Calculated properties

rhombohedral O3 Pb1 Zn1 [R-3, #148]; hybrid DFT (HSE06); energy relative to the R3c ordering 26.15 meV per atom